r²SCAN+rVV10 run on C3H2AgN3O2 (P21/c) finished: stiffness coefficient c46 = 1.2 GPa
r2SCAN meta-GGA run on Gd₄GeO₈ (Pnma, No. 62) finished: stiffness coefficient c44 = 50.2 GPa, stiffness coefficient c55 = 55.2 GPa, stiffness coefficient c66 = 57.2 GPa
r2SCAN meta-GGA run on Ni₃Ca₂ (Cmce, No. 64) finished: stiffness coefficient c11 = 127 GPa, stiffness coefficient c12 = 52.0 GPa, stiffness coefficient c13 = 66.3 GPa, stiffness coefficient c22 = 102 GPa, stiffness coefficient c23 = 51.3 GPa, stiffness coefficient c33 = 121 GPa
r2SCAN meta-GGA run on Zn₂Ag₄La₃ (C2/m, No. 12) finished: stiffness coefficient c46 = 0.6 GPa
r2SCAN meta-GGA run on NbVCP (P63mc) finished: stiffness coefficient c11 = 388 GPa, stiffness coefficient c12 = 121 GPa, stiffness coefficient c13 = 167 GPa, stiffness coefficient c33 = 412 GPa, stiffness coefficient c44 = 204 GPa
r2SCAN meta-GGA run on Ni₄TiHf₂As₄ (Pm, No. 6) finished: stiffness coefficient c44 = 78.8 GPa, stiffness coefficient c55 = 64.1 GPa, stiffness coefficient c66 = 75.8 GPa, stiffness coefficient c15 = 2.7 GPa, stiffness coefficient c25 = 6.1 GPa, stiffness coefficient c35 = 11.0 GPa
r2SCAN meta-GGA run on Co₂Rb₅O₄ (P1̄, No. 2) finished: stiffness coefficient c44 = 10.6 GPa, stiffness coefficient c55 = 10.1 GPa, stiffness coefficient c66 = 11.8 GPa, stiffness coefficient c14 = 1.9 GPa, stiffness coefficient c15 = -4.6 GPa, stiffness coefficient c16 = 1.0 GPa
r²SCAN+U run on NiCu₂GeO₄ (P2/m, No. 10) finished: stiffness coefficient c44 = 30.5 GPa, stiffness coefficient c55 = 33.9 GPa, stiffness coefficient c66 = 85.7 GPa, stiffness coefficient c15 = 1.1 GPa, stiffness coefficient c25 = 0.0 GPa, stiffness coefficient c35 = -7.4 GPa